First-principles data

| crystal | space group | functional | result |
|---|---|---|---|
| BeCd3Te4 | P-43m | SevenNet-l3i5 (machine-learned potential) | volume of the conventional unit cell 262.4 Å³; number of atoms in the cell 8; volume per atom 32.80 Å³ |
| Co2Ga2Se2S3 | C2 | r2SCAN meta-GGA | unit cell volume (18 atoms) 382.7 Å³ |
| triclinic SiGeTe₂I₂ | P1̄, no. 2 | r2SCAN+D3(BJ) | unit cell volume 434.9 Å³; number of formula units Z 2; volume per atom 36.24 Å³ |
| monoclinic B₉O₁₃Cl | P2₁, no. 4 | r2SCAN+rVV10 | volume of the conventional unit cell 434.7 Å³; number of atoms in the cell 46; volume per atom 9.450 Å³ |